According to r2SCAN+U, Ba2FeScO6 (Fm-3m, No. 225) has a net magnetic moment of 0.00 μB per formula unit. According to PBEsol, Co5PdGe2Si (Amm2, No. 38) (remark: another spin order may be lower) has a total spin moment per formula unit of 4.10 μB. According to r²SCAN, SrAu3Hg2 (P6/mmm, No. 191) has a net magnetisation per formula unit of 0.00 μ_B. At the r2SCAN+rVV10 level, NpSbSe4 (C2/m, No. 12) shows a total magnetic moment per formula unit of 0.00 μB. At the r²SCAN level, LiBrF4 (P42/m) shows a total magnetic moment per formula unit of 0.00 μB. According to r2SCAN+U, KCrN2F4 (I-4m2, No. 119) has a magnetic moment of 0.00 μB/formula unit. According to TPSS, BaPbRu2O6 (Imm2, No. 44) (remark: another spin order may be lower) has a net magnetic moment of 4.00 μB/formula unit. At the r2SCAN+U level, Li4VO2F3 (C2/m, No. 12) shows a magnetic moment per formula unit of 0.00 μB. At the r²SCAN level, Mn2Co2NiRhSn2 (R3m) shows a magnetic moment of 11.05 μB/formula unit. At the r2SCAN+U level, NiSn(BO3)2 (R-3) shows a total magnetic moment of 2.0 μB per formula unit. According to r2SCAN+rVV10, Y3ScO6 (Ia-3, No. 206) has a magnetic moment per formula unit of 0.00 μB. According to PBE, Cr2Ni21B6 (Fm-3m) (remark: another spin order may be lower) has a net moment per formula unit of 6.87 μB.